DFT results

When Zn5Ru2Ce in Immm is calculated with r2SCAN, the volume of the unit cell is 264.6 Å³, the number of atoms in the cell is 16 and the volume per atom is 16.54 Å³.

When TiAu2 in I4/mmm is calculated with HSE06, the unit-cell volume (Z = 2) is 101.8 Å³ and the volume per atom is 16.97 Å³.